Calculated properties

[r2SCAN+rVV10] α-Fe2O3 in R-3c: magnetic moment per formula unit = 0.00 μB
[r²SCAN] tetragonal Sr2Pt4Si2As in I-4m2: total spin moment = 0.00 μB/formula unit
[r²SCAN] rhombohedral LaMn3C in R-3m: total spin moment = 0.00 μB/formula unit
[PBE] Cu4S5 in P63/mmc: net magnetisation = 0.00 μB per formula unit
[r²SCAN] cubic FeMo2Mn in F-43m (remark: another spin order may be lower): magnetic moment = 4.12 μB/formula unit
[vdW-DF-cx] SnVGe2 in P-4m2 (remark: another spin order may be lower): total spin moment per formula unit = 0.98 μB
[r²SCAN] trigonal TiVSn in P-3m1: net magnetic moment = 0.00 μB per formula unit
[r²SCAN] rhombohedral NiY2GeO6 in R-3 (remark: another spin order may be lower): net magnetisation = 2.0 μB per formula unit